Simulation summary

Mn$_3$Nb$_3$Li$_4$Te$_2$O$_{16}$ (Cm) by r²SCAN (remark: not the ground state) -> unit cell volume 690.9 Å³, number of atoms in the cell 56